DFT results

Sc₂Hf₅ZrN₈ (space group I4/mmm)
functional: MACE-MPA-0 (machine-learned potential)
volume of the conventional unit cell (32 atoms): 372.2 Å³
volume per atom: 11.63 Å³

In₇PAs₅Sb (space group R3m)
functional: r2SCAN
unit-cell volume (hexagonal axes): 1219 Å³
number of atoms in the cell: 42

UOS (space group P4/nmm)
functional: r2SCAN+rVV10
volume of the conventional unit cell (6 atoms): 98.88 Å³
volume per atom: 16.48 Å³

rocksalt SrS
functional: PBE
volume of the unit cell (Z = 4): 222.6 Å³

SrZn2AsP (space group P21/m)
functional: r2SCAN
conventional cell volume: 214.0 Å³
number of atoms in the cell: 10

La₂Ni₄InSi₃ (space group P-4m2)
functional: r2SCAN
volume of the conventional unit cell (10 atoms): 170.9 Å³

YIr₃Si₂ (space group P6/mmm)
functional: r2SCAN
unit cell volume: 96.72 Å³
number of formula units Z: 1

Cs₂NiAs₂ (space group C2/m)
functional: r2SCAN
volume of the unit cell: 684.4 Å³
number of atoms in the cell: 20
volume per atom: 34.22 Å³

LaNiH₇ (space group P6₃/mmc)
functional: r2SCAN
unit cell volume: 141.5 Å³
number of atoms in the cell: 18

Co7MnNi2 (space group P3m1)
functional: MACE-MPA-0 (machine-learned potential)
conventional cell volume (Z = 1): 108.3 Å³

Hf₂N (space group I4₁/amd)
functional: r2SCAN
cell volume (Z = 4): 186.5 Å³

YBiO2S (space group P3m1)
functional: r2SCAN
cell volume V (5 atoms): 87.30 Å³